Simulation summary

orthorhombic AuBa2Ge3 (space group Fmmm, No. 69) by r²SCAN => energy above hull 0.0 meV/atom, cohesive energy 3.92 eV/atom, states at Fermi level 0.14 per eV per atom, unenhanced Sommerfeld coefficient 2.04 mJ/(mol K²), density 6.85 g/cm³, formation energy with spin-orbit coupling -0.738 eV/atom